First-principles data

La3Au4Ga2 in C2/m by DFT (r2SCAN) => enthalpy of formation -0.9 eV per atom
γ-cuprous bromide by HSE06+D3 => enthalpy of formation -0.4 eV per atom; vs expt.: formation enthalpy = -104.6 kJ/mol, or -0.5421 eV/atom (298 K)
Ti3NbV2(PO4)6 in R3 by r2SCAN+U => enthalpy of formation -2.7 eV per atom
SrCuSn in Imm2 by DFT (r2SCAN) => enthalpy of formation -0.4 eV per atom
SnTa2Se4 in R-3m by optB86b-vdW => enthalpy of formation -0.7 eV per atom
CaCuZn6 in P4/mmm by DFT (r2SCAN) => enthalpy of formation -0.1 eV per atom
ZnBe3Se4 in P-4m2 by r2SCAN+rVV10 => enthalpy of formation -0.9 eV per atom
PtSnO in P-1 by r2SCAN+rVV10 => enthalpy of formation -1.1 eV per atom
Hf2ZrSb in Cmcm by DFT (r2SCAN) => enthalpy of formation -0.5 eV per atom
Pt4Cu4Au5 in I4/m by DFT (r2SCAN) => enthalpy of formation -0.1 eV per atom
LuCoH6 in R-3m by TPSS => enthalpy of formation -0.3 eV per atom
CsNa3Pa4O12 in Im-3 by DFT (r2SCAN) => enthalpy of formation -3.3 eV per atom